DFT results

formula, symmetry, method, result
BaIr4In2Ge4, I-42m, r2SCAN, number of 5p electrons per barium atom in filled states 5.9; occupied Ba 5p band center relative to the valence band maximum -13.13 eV; number of 5d electrons per iridium atom in filled states 8.1; occupied Ir 5d band center relative to the valence band maximum -3.02 eV; number of 5s electrons per indium atom in filled states 1.3; occupied In 5s band center relative to the valence band maximum -5.41 eV
Bi2GePd8, Immm, r2SCAN, number of 6s electrons per bismuth atom in filled states 1.7; occupied Bi 6s band center relative to the Fermi level -11.56 eV; number of 6p electrons per bismuth atom in filled states 3.1; occupied Bi 6p band center relative to the Fermi level -4.12 eV
AsMg2NZn, P4/mmm, r2SCAN, number of 3d electrons per zinc atom in filled states 10; occupied Zn 3d band center relative to the valence band maximum -7.25 eV; number of 4s electrons per arsenic atom in filled states 1.8; occupied As 4s band center relative to the valence band maximum -10.27 eV; number of 4p electrons per arsenic atom in filled states 5.0; occupied As 4p band center relative to the valence band maximum -2.04 eV
bismuth hafnium tin oxide BiHfSnO6, P4_2nm, r2SCAN, number of 5s electrons per tin atom in filled states 0.6; occupied Sn 5s band center relative to the Fermi level -7.41 eV; number of 5p electrons per tin atom in filled states 0.8; occupied Sn 5p band center relative to the Fermi level -4.99 eV; number of 2p electrons per oxygen atom in filled states 5.0; occupied O 2p band center relative to the Fermi level -3.39 eV
ScPd3Zn2 intermetallic, Cmmm, r2SCAN, number of 3d electrons per scandium atom in filled states 1.9; occupied Sc 3d band center relative to the Fermi level -3.14 eV; number of 4d electrons per palladium atom in filled states 9.4; occupied Pd 4d band center relative to the Fermi level -3.71 eV; number of 3d electrons per zinc atom in filled states 10; occupied Zn 3d band center relative to the Fermi level -7.66 eV
AsClK6O5, F-43m, r2SCAN, number of 3p electrons per potassium atom in filled states 6.0; occupied K 3p band center relative to the valence band maximum -13.31 eV; number of 4s electrons per arsenic atom in filled states 0.5; occupied As 4s band center relative to the valence band maximum -8.73 eV; number of 4p electrons per arsenic atom in filled states 1.2; occupied As 4p band center relative to the valence band maximum -5.25 eV
GaTa(PO4)2(SO4), Cc, r2SCAN, number of 4s electrons per gallium atom in filled states 0.5; occupied Ga 4s band center relative to the valence band maximum -8.33 eV; number of 4p electrons per gallium atom in filled states 0.8; occupied Ga 4p band center relative to the valence band maximum -5.98 eV; number of 5d electrons per tantalum atom in filled states 2.4; occupied Ta 5d band center relative to the valence band maximum -5.02 eV
rhodium tin antimonide Rh2SnSb, P2_1/m, r2SCAN, number of 4d electrons per rhodium atom in filled states 8.5; occupied Rh 4d band center relative to the Fermi level -2.65 eV; number of 5s electrons per tin atom in filled states 1.4; occupied Sn 5s band center relative to the Fermi level -7.73 eV; number of 5p electrons per tin atom in filled states 2.5; occupied Sn 5p band center relative to the Fermi level -3.36 eV
Ti4Al5 intermetallic, I4/mmm, r2SCAN, number of 3d electrons per titanium atom in filled states 3.0; occupied Ti 3d band center relative to the Fermi level -1.36 eV; number of 3p electrons per aluminum atom in filled states 2.3; occupied Al 3p band center relative to the Fermi level -3.44 eV
Ti5TaAl2 intermetallic, Pbam, r2SCAN, number of 3d electrons per titanium atom in filled states 2.9; occupied Ti 3d band center relative to the Fermi level -1.40 eV; number of 5d electrons per tantalum atom in filled states 4.2; occupied Ta 5d band center relative to the Fermi level -1.88 eV; number of 3p electrons per aluminum atom in filled states 2.6; occupied Al 3p band center relative to the Fermi level -2.69 eV
Ca2YNi6Zn9 intermetallic, P6/mmm, r2SCAN, number of 4d electrons per yttrium atom in filled states 2.5; occupied Y 4d band center relative to the Fermi level -3.00 eV; number of 3d electrons per nickel atom in filled states 9.1; occupied Ni 3d band center relative to the Fermi level -1.91 eV; number of 3d electrons per zinc atom in filled states 10; occupied Zn 3d band center relative to the Fermi level -7.50 eV
Zr2Pd9Sn intermetallic, P4/mmm, r2SCAN, number of 5p electrons per tin atom in filled states 2.5; occupied Sn 5p band center relative to the Fermi level -4.48 eV
C12H14Cl2O4, C2/c, r²SCAN+rVV10, number of 2p electrons per carbon atom in filled states 2.6; occupied C 2p band center relative to the valence band maximum -4.91 eV; number of 1s electrons per hydrogen atom in filled states 0.7; occupied H 1s band center relative to the valence band maximum -4.57 eV; number of 2p electrons per oxygen atom in filled states 4.4; occupied O 2p band center relative to the valence band maximum -3.95 eV
Br4STaTl, C2, r²SCAN+rVV10, number of 6s electrons per thallium atom in filled states 2.0; occupied Tl 6s band center relative to the valence band maximum -3.60 eV; number of 6p electrons per thallium atom in filled states 0.7; number of 5d electrons per tantalum atom in filled states 3.5; number of 3p electrons per sulfur atom in filled states 4.4; occupied S 3p band center relative to the valence band maximum -1.92 eV
palladium gold germanide Pd6AuGe, P4/mmm, r2SCAN, number of 4p electrons per germanium atom in filled states 2.5; occupied Ge 4p band center relative to the Fermi level -4.42 eV
Au6AlBi intermetallic, P4/mmm, r2SCAN, number of 6p electrons per bismuth atom in filled states 3.2; occupied Bi 6p band center relative to the Fermi level -3.27 eV
As2Br2Cd3Hg, Pmma, r²SCAN+rVV10, number of 4p electrons per arsenic atom in filled states 4.4; occupied As 4p band center relative to the valence band maximum -1.53 eV; number of 4p electrons per bromine atom in filled states 5.7; occupied Br 4p band center relative to the valence band maximum -2.69 eV
C10H8CoN2S2, C2/c, r²SCAN+rVV10, number of 2p electrons per carbon atom in filled states 2.7; occupied C 2p band center relative to the valence band maximum -5.68 eV; number of 3p electrons per sulfur atom in filled states 4.4; occupied S 3p band center relative to the valence band maximum -2.52 eV
yttrium platinum germanide YPtGe2, Immm, r2SCAN, number of 4p electrons per germanium atom in filled states 2.9; occupied Ge 4p band center relative to the Fermi level -3.77 eV
strontium zirconium iridium oxide Sr2ZrIrO6, P2_1/c, r2SCAN, number of 4d electrons per zirconium atom in filled states 1.9; occupied Zr 4d band center relative to the Fermi level -4.82 eV; number of 5d electrons per iridium atom in filled states 6.7; occupied Ir 5d band center relative to the Fermi level -3.68 eV; number of 2p electrons per oxygen atom in filled states 5.1; occupied O 2p band center relative to the Fermi level -4.08 eV
C28H24Cd2N6O12, P-1, r²SCAN+rVV10, number of 2p electrons per carbon atom in filled states 2.7; occupied C 2p band center relative to the valence band maximum -4.94 eV; number of 2p electrons per oxygen atom in filled states 4.7; occupied O 2p band center relative to the valence band maximum -3.33 eV
Zr3NiIr2In2Al, Amm2, r2SCAN, number of 4d electrons per zirconium atom in filled states 3.0; occupied Zr 4d band center relative to the Fermi level -2.56 eV; number of 3d electrons per nickel atom in filled states 8.9; occupied Ni 3d band center relative to the Fermi level -1.95 eV; number of 5d electrons per iridium atom in filled states 8.0; occupied Ir 5d band center relative to the Fermi level -3.05 eV
vanadium, P6_3/mmc, r2SCAN, number of 3d electrons per vanadium atom in filled states 4.0; occupied V 3d band center relative to the Fermi level -1.28 eV
Mn2Pd3Pt, Cmmm, r2SCAN, number of 3d electrons per manganese atom in filled states 5.4; occupied Mn 3d band center relative to the Fermi level -3.24 eV; number of 4d electrons per palladium atom in filled states 9.4; occupied Pd 4d band center relative to the Fermi level -2.98 eV; number of 5d electrons per platinum atom in filled states 9.1; occupied Pt 5d band center relative to the Fermi level -3.07 eV
LiAcPt2In intermetallic, I-4m2, r2SCAN, number of 5s electrons per indium atom in filled states 1.2; occupied In 5s band center relative to the Fermi level -5.95 eV; number of 5p electrons per indium atom in filled states 2.1; occupied In 5p band center relative to the Fermi level -2.94 eV
chromia, Ia-3, r²SCAN+U, number of 3d electrons per chromium atom in filled states 4.1; occupied Cr 3d band center relative to the valence band maximum -2.83 eV; number of 2p electrons per oxygen atom in filled states 5.0; occupied O 2p band center relative to the valence band maximum -4.39 eV
C3H8S2, P2_1/c, r²SCAN+rVV10, number of 2p electrons per carbon atom in filled states 3.4; occupied C 2p band center relative to the valence band maximum -5.53 eV; number of 1s electrons per hydrogen atom in filled states 0.6; occupied H 1s band center relative to the valence band maximum -5.71 eV; number of 3p electrons per sulfur atom in filled states 4.2; occupied S 3p band center relative to the valence band maximum -2.69 eV
Sc6Zn5In intermetallic, Immm, r2SCAN, number of 3d electrons per scandium atom in filled states 2.1; occupied Sc 3d band center relative to the Fermi level -1.59 eV; number of 3d electrons per zinc atom in filled states 9.9; occupied Zn 3d band center relative to the Fermi level -7.26 eV; number of 5s electrons per indium atom in filled states 1.3; occupied In 5s band center relative to the Fermi level -6.12 eV
La6NP2Te3, C2/m, r²SCAN+rVV10, number of 2p electrons per nitrogen atom in filled states 4.0; occupied N 2p band center relative to the Fermi level -2.68 eV; number of 5s electrons per tellurium atom in filled states 1.6; occupied Te 5s band center relative to the Fermi level -11.66 eV; number of 5p electrons per tellurium atom in filled states 4.4; occupied Te 5p band center relative to the Fermi level -3.35 eV
Sc4MgAgIn2 intermetallic, R-3m, r2SCAN, number of 3d electrons per scandium atom in filled states 1.9; occupied Sc 3d band center relative to the Fermi level -1.55 eV; number of 4d electrons per silver atom in filled states 9.7; occupied Ag 4d band center relative to the Fermi level -5.28 eV; number of 5s electrons per indium atom in filled states 1.3; occupied In 5s band center relative to the Fermi level -6.13 eV
RbLiFe2Br8, C2/m, r²SCAN+U+rVV10, number of 4p electrons per rubidium atom in filled states 6.0; occupied Rb 4p band center relative to the valence band maximum -9.39 eV; number of 3d electrons per iron atom in filled states 5.9; occupied Fe 3d band center relative to the valence band maximum -5.51 eV; number of 4p electrons per bromine atom in filled states 5.5; occupied Br 4p band center relative to the valence band maximum -1.46 eV
NiIrCu2 intermetallic, C2/m, r2SCAN, number of 3d electrons per nickel atom in filled states 8.9; occupied Ni 3d band center relative to the Fermi level -1.66 eV; number of 5d electrons per iridium atom in filled states 8.1; occupied Ir 5d band center relative to the Fermi level -3.35 eV; number of 3d electrons per copper atom in filled states 9.7; occupied Cu 3d band center relative to the Fermi level -2.79 eV